{"formula": "cubic CsPbF3", "xc": "DD-RSH-CAM with spin-orbit coupling", "theoretical DD-RSH-CAM direct–fundamental gap difference E_g,dir − E_g [eV]": 0.00}